DFT results

BaPd2F11 [I4/mcm] by r2SCAN -> shear modulus G 14.4 GPa, tensile modulus 38.5 GPa, Poisson's ratio σ 0.34, density ρ 4.00 g/cm³, B 38.9 GPa, universal elastic anisotropy index 0.46
AgAsS2 [C2/c] by r2SCAN -> shear modulus G 13.1 GPa, tensile modulus 35.8 GPa, Poisson's ratio σ 0.37, density ρ 4.97 g/cm³, B 43.4 GPa, universal elastic anisotropy index 3.0; vs experimental value: AgAsS2 (smithite, C2/c): density = 4.88 g/cm³ (directly measured on mineral)
TiTaPd4 [P4/mmm] by r2SCAN -> shear modulus G 64.1 GPa, tensile modulus 174 GPa, Poisson's ratio σ 0.36, density ρ 11.7 g/cm³, B 201 GPa, universal elastic anisotropy index 2.3
Pd6SiSb2 [P-62m] by r2SCAN -> shear modulus G 29 GPa, tensile modulus 81 GPa
Tm2Cu2Hg [P4/mbm] by r2SCAN -> shear modulus G 32 GPa, tensile modulus 86 GPa
Sr2AuO2F [R-3m] by r2SCAN -> shear modulus G 12.6 GPa, tensile modulus 35.2 GPa, Poisson's ratio σ 0.40, density ρ 6.14 g/cm³, B 53.1 GPa, universal elastic anisotropy index 0.48
C24H38Cu4I6N4O4 [P-1] by r2SCAN+rVV10 -> shear modulus G 6.2 GPa, tensile modulus 16.0 GPa, Poisson's ratio σ 0.30, density ρ 2.70 g/cm³, B 12.6 GPa, universal elastic anisotropy index 3.4
Ta4CrMn [P4/mmm] by r2SCAN -> shear modulus G 82.5 GPa, tensile modulus 220 GPa, Poisson's ratio σ 0.33, density ρ 14.7 g/cm³, B 222 GPa
Cs4HfZnBi2Te2 [Pccm] by r2SCAN -> shear modulus G 5 GPa, tensile modulus 14 GPa
BaSm2CoO5 [Immm] by r2SCAN+U -> shear modulus G 64 GPa, tensile modulus 165 GPa
Ca2Zn3InGa4 [P-4m2] by r2SCAN -> shear modulus G 38.0 GPa, tensile modulus 94.9 GPa, Poisson's ratio σ 0.25, density ρ 5.63 g/cm³, B 62.8 GPa, universal elastic anisotropy index 0.07
Magnéli phase V5O9 [P-1] by r2SCAN+U+rVV10 -> shear modulus G 90 GPa, tensile modulus 235 GPa
manganese dioxide (MnO2) [Pbcn] by r2SCAN+U -> shear modulus G 145 GPa, tensile modulus 359 GPa, Poisson's ratio σ 0.24, density ρ 5.28 g/cm³, B 227 GPa, universal elastic anisotropy index 0.48; vs experimental value: MnO2 (phase not stated): bulk modulus = 340 GPa (polycrystal, adiabatic, Birch-Murnaghan fit, initial density 4.31 g/cm3, shock-wave Hugoniot); MnO2 (β, P42/mnm): density = 5.03 g/cm³
SrCaAu4 [P6/mmm] by r2SCAN -> shear modulus G 17.3 GPa, tensile modulus 47.7 GPa, Poisson's ratio σ 0.38, density ρ 10.6 g/cm³, B 56.0 GPa, universal elastic anisotropy index 1.4
BaMgSn2O6 [C2/m] by r2SCAN -> shear modulus G 44 GPa, tensile modulus 112 GPa
CaSi(BO3)2 [R-3] by r2SCAN -> shear modulus G 84 GPa, tensile modulus 212 GPa